Calculated properties

According to r²SCAN+rVV10, MoS₂ (0001) (R3m) with an InP (111)B (F4̄3m) overlayer has an ideal work of separation (W_sep) of 0.35 J/m^2, a shortest film–substrate distance of 2.62 Å and an interface dipole barrier of 0.23 eV.

According to r²SCAN+rVV10, Li(110) on SrO(001) (rock salt structure) (remark: this method failed a lab check: a work of adhesion's change between two substrates) has a separation work of 0.920 J/m^2, an effective work of adhesion min(W_sep, 2γ_metal) of 0.922 J/m^2 and a contact angle θ of 46.9 °.

According to r²SCAN+rVV10, PbTiO₃ (100) (P4mm) with a Ge (100) (Fd3̄m) overlayer has an ideal work of separation (W_sep) of 1.50 J/m^2, a shortest film–substrate distance of 1.97 Å and an interface dipole barrier of 0.63 eV.

According to r²SCAN+rVV10, V₂AlC (0001) (P6₃/mmc) with a TiAl (101) (P4/mmm) overlayer has an ideal work of separation (W_sep) of 5.16 J/m^2, a shortest film–substrate distance of 2.72 Å and a Φ(TiAl) − Φ(V₂AlC) of -0.49 eV.